* Sc4Co3Ir [Pmmm]: r2SCAN meta-GGA (remark: metallic, and in good metals electrons carry most of the heat) B/G 1.61, P-wave velocity VP 5.42 km s⁻¹, shear-wave speed cs 3.16 km s⁻¹, Debye-averaged speed of sound 3.51 km s⁻¹, T_Debye 416 K, minimum phonon thermal conductivity 1.0 W/mK
* L12 VPt3, [001] axis strained uniaxially by +3%: GAM lowest zone-center optical phonon frequency (negative if imaginary) 116.2 1/cm
* Cs4AsF [C2/c]: r2SCAN+rVV10 per-atom electron population of the occupied F(2p) states 5.9, occupied F 2p band centre relative to the VBM -4.96 eV
* HfV2Se6 [C2/m]: r2SCAN + spin-orbit coupling orbital contribution to the Hf magnetic moment with spins oriented along [0.41 0 1] -0.006 μB, orbital contribution to the V magnetic moment with spins oriented along [0.41 0 1] -0.022 μB, orbital magnetic moment of hafnium with spins along the b axis -0.001 μB, orbital magnetic moment of vanadium with spins along the b axis -0.016 μB
* CsRb3H4 [I4/mmm]: r2SCAN + spin-orbit coupling energy separation of the spin-split valence bands 0.00 meV, valence-band linear Rashba/Dresselhaus spin-splitting coefficient 0.00 eV Å, conduction-band spin splitting Δc 0.00 meV, CB spin-splitting coefficient α 0.00 eV Å
* Zr2GeN4 [Pmma]: HSE06 hybrid DFT density 5.98 g/cm³
* Ca3LaTe4 [Cmmm]: r2SCAN+rVV10 DOS at the Fermi level 0.29 per eV per atom
* BaGaAs [C2/m]: r2SCAN+rVV10 modulus of the gallium nuclear quadrupole coupling e²Qq/h 18.8 MHz, maximum gallium nuclear quadrupole resonance (NQR) frequency 10.2 MHz, Vzz at the As nucleus 9.56 ×10²¹ V/m², electric field gradient asymmetry η at the arsenic nucleus 0.76, modulus of the arsenic nuclear quadrupole coupling e²Qq/h 71.9 MHz, maximum arsenic nuclear quadrupole resonance (NQR) frequency 39.3 MHz
* Rb3RhF7 [Cm]: r2SCAN meta-GGA saturation magnetisation μ_0M_s 0.055 T
* BaMnP2O7 [P-1]: SevenNet-0 (machine-learned potential) cell volume per atom 14 Å^3/atom
* Fe4BiAs12 [Im-3]: r2SCAN meta-GGA heat of formation 0.0 eV/atom
* Ba2SrBi2 [Cmc21], calculated at 300 K: r2SCAN+rVV10 frequency below which phonons contribute 50% of κL in 100 nm grains 23 1/cm, frequency below which phonons contribute 90% of κL in 100 nm grains 64 1/cm
* CsRbSn2O3 [R-3m]: DFT (PBEsol) compression modulus 24 GPa
* Ba2MnS4 [I4/mmm]: r2SCAN+rVV10 (remark: metallic, and in good metals electrons carry most of the heat) B/G 2.22, P-wave velocity VP 4.47 km s⁻¹, shear-wave speed cs 2.37 km s⁻¹, Debye-averaged speed of sound 2.65 km s⁻¹, T_Debye 272 K, minimum phonon thermal conductivity 0.61 W/mK
* NbVBr6 [Fm-3m], at a pressure of 3 GPa: SCAN mean density of states in a window of roughly ±0.2 eV centred on EF 0.479 states/eV per atom, near-EF spin polarization -97.85 %, maximum spin magnetic moment on a single atom 2.523 μB
* CaPd2In [P63/mmc]: r2SCAN meta-GGA hyperbolic spectral bandwidth Δ(ħω) 0.00 eV, mean imaginary part of the interband dielectric function from 800 to 2500 nm 21
* HfO2 [Pca21], Y on Hf's site next to interstitial H: HSE06 hybrid DFT (remark: the host may rearrange around Y_Hf(+1)) association energy for Fermi level at the host's own trapped hole's level (positive if bound) -0.02 eV
* ZrTi3S8 [R-3m]: DFT-LDA heat of formation -1.5 eV/atom
* LaScP [I4/mmm]: PET-OMAD-S (machine-learned potential) compression modulus 74 GPa
* Sc4Cu3AgO8 [R-3m]: r2SCAN meta-GGA theoretical band gap Eg 2.4 eV
* monolayer WTeSe stacked on monolayer PtTe2: HSE06 with r2SCAN's spin-orbit shift theoretical bandgap of PtTe2 0.646 eV, theoretical bandgap of WTeSe 1.49 eV
* HfAsS [Immm]: HSE06 hybrid DFT theoretical band gap Eg 0.0 eV
* Rb3AuPb4 [Pmmn]: r2SCAN meta-GGA per-atom electron population of the occupied Rb(4p) states 6.0, occupied Rb 4p band centre relative to the VBM -12.43 eV, per-atom electron population of the occupied Au(5d) states 9.7, occupied Au 5d band centre relative to the VBM -3.92 eV, per-atom electron population of the occupied Pb(6s) states 1.7, occupied Pb 6s band centre relative to the VBM -7.92 eV
* SrAgBiSe3 [P21/m]: r2SCAN and r2SCAN+rVV10 ε(0) 32
* C22H30CuN4O14S2 [P-1]: HSE06 hybrid DFT theoretical band gap Eg 4.1 eV
* Ag2BiAsS4 [Imma]: r2SCAN meta-GGA conduction-band effective mass along b 0.25 m0, electron effective mass along the c axis 0.28 m0, electron effective mass me* along the a direction 0.35 m0
* Ti(AsO4)F [C2/c]: HSE06 hybrid DFT theoretical band gap Eg 4.6 eV
* 3R-AgGaO2, ε = -3% along [0001], all other strain components zero: B3LYP theoretical smallest valence-to-conduction band gap at the same k-point 4.230 eV [lab value: unstrained AgGaO2 (β, Pna21): band gap = 2.1 eV]
* 2H-AlN, Sn_Al defect: r2SCAN with HSE06 band edges trap level Et − Ev (−/+) 4.58 eV, trap depth Ec − Et (−/+) 1.02 eV
* TiPtSi [Pnma]: r2SCAN meta-GGA √⟨u_a²⟩ of Si at 298 K 0.066 Å, rms displacement of Si along the b axis at 298 K 0.063 Å, root mean square atomic displacement (Si, ∥ c, 298 K) 0.063 Å
* YCuSn2 [P4/nmm]: r2SCAN meta-GGA plasma frequency 4.85 eV, RMS Fermi velocity 6.55 ×10⁵ m/s, product of electrical resistivity ρ and carrier mean free path λ 15.0 ×10⁻¹⁶ Ω m², plasma frequency along the direction where it is lowest 2.87 eV, ħω_p (max) 5.58 eV, ρλ along the most favorable axis 11.6 ×10⁻¹⁶ Ω m²
* HfTi2C3 [Immm], double counting: fixed, bands: pbesol, kelvin: 600: PBEsol+DMFT at 600 K with a fixed double counting, paramagnetic PM-state E_gap (DMFT) 0.0 eV, DMFT mass renormalization 1.03, electronic specific heat coefficient γ per formula unit from dynamical mean-field theory 2.2 mJ/(mol K²), DMFT long-time local moment along one axis in the paramagnetic state, maximum over sites 0.03 μB, largest unscreened (instantaneous) local moment along one axis within DMFT 1.48 μB